Computed values

compound; symmetry; functional; result
C17H11FN4O3S2; #2; r2SCAN+rVV10; "2p orbital population per N atom (occupied states) 3.0; occupied N 2p band center relative to the valence band maximum -5.37 eV; 3p orbital population per S atom (occupied states) 3.9; occupied S 3p band center relative to the valence band maximum -3.10 eV; 2p orbital population per F atom (occupied states) 5.2; occupied F 2p band center relative to the valence band maximum -5.76 eV"
VFeNiRh; #47; r2SCAN; "4d orbital population per Rh atom (occupied states) 8.4; Rh 4d-band center vs. EF (occupied states) -3.35 eV"
YMg5Ag6; #10; r2SCAN; "4d orbital population per Y atom (occupied states) 2.6; Y 4d-band center vs. EF (occupied states) -2.07 eV; 4d orbital population per Ag atom (occupied states) 9.9; Ag 4d-band center vs. EF (occupied states) -5.32 eV"
Sr4CoRe2O12; #166; r2SCAN+U; "3d orbital population per Co atom (occupied states) 7.1; occupied Co 3d band center relative to the valence band maximum -2.67 eV; 5d orbital population per Re atom (occupied states) 3.8; occupied Re 5d band center relative to the valence band maximum -5.97 eV; 2p orbital population per O atom (occupied states) 5.0; occupied O 2p band center relative to the valence band maximum -3.21 eV"
CaAgAs; #129; r2SCAN; "4d orbital population per Ag atom (occupied states) 9.9; occupied Ag 4d band center relative to the valence band maximum -5.16 eV; 4s orbital population per As atom (occupied states) 1.8; occupied As 4s band center relative to the valence band maximum -11.10 eV; 4p orbital population per As atom (occupied states) 4.7; occupied As 4p band center relative to the valence band maximum -2.70 eV"
Rb5TlI6; #12; r2SCAN+rVV10; "4p orbital population per Rb atom (occupied states) 6.0; occupied Rb 4p band center relative to the valence band maximum -9.76 eV; 6s orbital population per Tl atom (occupied states) 2.0; occupied Tl 6s band center relative to the valence band maximum -3.58 eV; 6p orbital population per Tl atom (occupied states) 0.9; 5p orbital population per I atom (occupied states) 5.7"
Ti2Zn2Sn; #65; r2SCAN; "5p orbital population per Sn atom (occupied states) 3.3; Sn 5p-band center vs. EF (occupied states) -3.74 eV"
Ca4Si3O9(OH)2; Ama2; r2SCAN; "1s orbital population per H atom (occupied states) 0.3; occupied H 1s band center relative to the valence band maximum -5.61 eV; 3p orbital population per Si atom (occupied states) 0.9; occupied Si 3p band center relative to the valence band maximum -3.79 eV; 2p orbital population per O atom (occupied states) 5.2; occupied O 2p band center relative to the valence band maximum -2.13 eV"
Pt9CuGa2; #123; r2SCAN; "5d orbital population per Pt atom (occupied states) 8.9; Pt 5d-band center vs. EF (occupied states) -3.46 eV; 3d orbital population per Cu atom (occupied states) 9.7; Cu 3d-band center vs. EF (occupied states) -2.21 eV; 4s orbital population per Ga atom (occupied states) 1.2; Ga 4s-band center vs. EF (occupied states) -7.12 eV"
LaNiCuIn2; P4/nmm; r2SCAN; "3d orbital population per Cu atom (occupied states) 9.7; Cu 3d-band center vs. EF (occupied states) -3.00 eV; 5s orbital population per In atom (occupied states) 1.2; In 5s-band center vs. EF (occupied states) -5.69 eV; 5p orbital population per In atom (occupied states) 2.3; In 5p-band center vs. EF (occupied states) -2.27 eV"
NaPTeO5; #2; r2SCAN; "3p orbital population per P atom (occupied states) 1.1; occupied P 3p band center relative to the valence band maximum -5.16 eV; 5s orbital population per Te atom (occupied states) 1.5; occupied Te 5s band center relative to the valence band maximum -8.39 eV; 5p orbital population per Te atom (occupied states) 1.8; occupied Te 5p band center relative to the valence band maximum -4.76 eV"
K3Y(AsO4)2; #164; r2SCAN; "3p orbital population per K atom (occupied states) 6.0; occupied K 3p band center relative to the valence band maximum -11.44 eV; 4d orbital population per Y atom (occupied states) 1.3; occupied Y 4d band center relative to the valence band maximum -3.08 eV; 4s orbital population per As atom (occupied states) 0.5; occupied As 4s band center relative to the valence band maximum -7.86 eV"
La4Ni3Ge; Pmm2; r2SCAN; "5d orbital population per La atom (occupied states) 2.3; La 5d-band center vs. EF (occupied states) -1.82 eV; 4f orbital population per La atom (occupied states) 0.2; La 4f-band center vs. EF (occupied states) -1.48 eV; 3d orbital population per Ni atom (occupied states) 8.8; Ni 3d-band center vs. EF (occupied states) -1.85 eV"
La2Pt3Si; #25; r2SCAN; "5d orbital population per La atom (occupied states) 2.0; La 5d-band center vs. EF (occupied states) -3.01 eV; 4f orbital population per La atom (occupied states) 0.2; La 4f-band center vs. EF (occupied states) -2.35 eV; 5d orbital population per Pt atom (occupied states) 9.0; Pt 5d-band center vs. EF (occupied states) -3.48 eV"
CuMgO2; #65; r2SCAN+U; "3d orbital population per Cu atom (occupied states) 9.3; Cu 3d-band center vs. EF (occupied states) -3.67 eV; 2p orbital population per O atom (occupied states) 5.3; O 2p-band center vs. EF (occupied states) -3.22 eV"
SrRhZn2; #63; r2SCAN; "4d orbital population per Rh atom (occupied states) 9.0; Rh 4d-band center vs. EF (occupied states) -2.13 eV; 3d orbital population per Zn atom (occupied states) 10; Zn 3d-band center vs. EF (occupied states) -7.26 eV"
La3Pt2Al4; #12; r2SCAN; "3p orbital population per Al atom (occupied states) 2.1; Al 3p-band center vs. EF (occupied states) -2.38 eV"
EuZnPH; #186; r2SCAN; "5d orbital population per Eu atom (occupied states) 1.7; 4f orbital population per Eu atom (occupied states) 6.9; Eu 4f-band center vs. EF (occupied states) -0.29 eV; 3d orbital population per Zn atom (occupied states) 9.9; Zn 3d-band center vs. EF (occupied states) -8.09 eV; 3p orbital population per P atom (occupied states) 4.2"
Sc4SbN2S; #187; r2SCAN; "3d orbital population per Sc atom (occupied states) 1.7; Sc 3d-band center vs. EF (occupied states) -3.11 eV; 5s orbital population per Sb atom (occupied states) 1.6; Sb 5s-band center vs. EF (occupied states) -10.10 eV; 5p orbital population per Sb atom (occupied states) 3.6; Sb 5p-band center vs. EF (occupied states) -3.65 eV"
K2ScCrSe4; #10; r2SCAN+rVV10; "3p orbital population per K atom (occupied states) 6.0; occupied K 3p band center relative to the valence band maximum -13.88 eV; 3d orbital population per Sc atom (occupied states) 1.6; 3d orbital population per Cr atom (occupied states) 4.7; occupied Cr 3d band center relative to the valence band maximum -1.99 eV; 4p orbital population per Se atom (occupied states) 4.9"
LiTl2AgTe2; Ibam; r2SCAN+rVV10; "6s orbital population per Tl atom (occupied states) 1.9; occupied Tl 6s band center relative to the valence band maximum -5.02 eV; 6p orbital population per Tl atom (occupied states) 1.1; 4d orbital population per Ag atom (occupied states) 9.9; occupied Ag 4d band center relative to the valence band maximum -4.04 eV; 5s orbital population per Te atom (occupied states) 1.8"
BaHI3O9; #14; r2SCAN; "5p orbital population per Ba atom (occupied states) 5.9; occupied Ba 5p band center relative to the valence band maximum -9.92 eV; 1s orbital population per H atom (occupied states) 0.3; occupied H 1s band center relative to the valence band maximum -6.60 eV; 5p orbital population per I atom (occupied states) 2.3; occupied I 5p band center relative to the valence band maximum -4.86 eV"
CrNi6Cu; #123; r2SCAN; "3d orbital population per Cr atom (occupied states) 5.1; Cr 3d-band center vs. EF (occupied states) -2.61 eV; 3d orbital population per Ni atom (occupied states) 8.8; Ni 3d-band center vs. EF (occupied states) -2.14 eV; 3d orbital population per Cu atom (occupied states) 9.8; Cu 3d-band center vs. EF (occupied states) -2.88 eV"
CuSiP2; #122; r2SCAN; "3d orbital population per Cu atom (occupied states) 9.6; Cu 3d-band center vs. EF (occupied states) -3.19 eV; 3p orbital population per Si atom (occupied states) 2.5; 3p orbital population per P atom (occupied states) 3.8; P 3p-band center vs. EF (occupied states) -3.54 eV"